First-principles data

[PBE0] alpha-Al2O3, nitrogen substitutional on oxygen paired with a copper interstitial defect (remark: the host may rearrange around N_O–Cu_i(-2)): (-2/0) transition level above the valence band = 8.01 eV
[r2SCAN+rVV10] monoclinic NH4SnSO4F (P2_1/c): F 2p orbital occupancy per atom = 5.6, occupied F 2p band centre relative to the VBM = -3.37 eV
[optB88-vdW] cubic SnCoTi (F-43m): formation energy = -0.34 eV/atom
[r2SCAN meta-GGA] Pt2CuZn6 (C2/m): optical reflectivity R at 450 nm = 57 %, optical reflectivity R at 550 nm = 63 %, optical reflectivity R at 633 nm = 66 %, optical reflectivity R at 650 nm = 67 %